We ran PET-OMat-S+D3(BJ) (machine-learned potential) on cubic BiRuTiLi [F-43m, No. 216] and found that its cell volume (Z = 4) is 251.4 Å³.

When orthorhombic Zr8Mg [Cmcm, No. 63] is calculated with r2SCAN, the cell volume (36 atoms) is 837.4 Å³ and the volume per atom is 23.26 Å³.

When orthorhombic TiWSiGe [Pmm2, No. 25] is calculated with r2SCAN, the cell volume (8 atoms) is 121.6 Å³.

We ran HSE06+D3 on orthorhombic CSe2 [Pnma, No. 62] and found that its cell volume is 399.5 Å³ and its number of atoms in the cell is 12.

We ran r2SCAN on cubic Al2CuNi [Fm-3m, No. 225] and found that its cell volume (16 atoms) is 196.0 Å³.

When monoclinic Ta2Cu3Tl3S8 [C2, No. 5] is calculated with r2SCAN+rVV10, the cell volume (32 atoms) is 762.9 Å³.

We ran PBE on HfNbC2 [R-3m] and found that its cell volume (hexagonal axes, Z = 3) is 142.3 Å³.

When monoclinic NiPdSi2 [Pm, No. 6] is calculated with MACE-MPA-0 (machine-learned potential), the cell volume (Z = 4) is 214.8 Å³.

We ran PBEsol on orthorhombic PbZnS2 [Pmmn, No. 59] and found that its cell volume (Z = 2) is 166.3 Å³ and its volume per atom is 20.79 Å³.

When rhombohedral Pb2Cs5F9 [R32, No. 155] is calculated with r2SCAN, the cell volume (hexagonal axes) is 1262 Å³ and the number of atoms in the cell is 48.

When cubic MnW3 [Fm-3m, No. 225] is calculated with r2SCAN, the cell volume (Z = 4) is 241.8 Å³.

We ran PBE on ZnTe [F-43m] and found that its cell volume (8 atoms) is 235.7 Å³.

When rhombohedral TaLi3S3Te [R3m, No. 160] is calculated with LDA, the cell volume (hexagonal axes) is 647.2 Å³ and the number of atoms in the cell is 24.

We ran PBE on cubic Ga3Ge [Pm-3m, No. 221] and found that its cell volume (Z = 1) is 76.74 Å³.

We ran r2SCAN on cubic InCuAu2 [Fm-3m, No. 225] and found that its cell volume is 271.9 Å³ and its number of atoms in the cell is 16.

We ran r2SCAN on hexagonal CaBaOS [P6_3mc, No. 186] and found that its cell volume is 207.7 Å³ and its number of formula units Z is 2.